formula  space group  method  remark  result
Cd23PtSe24  Cm, no. 8  HSE06  -  calculated band-gap energy 0.73 eV
Fm-3m CaF2(111) on P-3m1 Pr2O3(01-11), fit 2  -  r2SCAN+rVV10 with HSE06 band edges  4f levels left out  VBM of CaF2 relative to Pr2O3 -3.65 eV; CBM of CaF2 relative to Pr2O3 0.650 eV